{"formula": "Ir4GaAl3", "sg": "P4/mmm", "xc": "r²SCAN", "cell volume per atom [Å3/atom]": 13.5}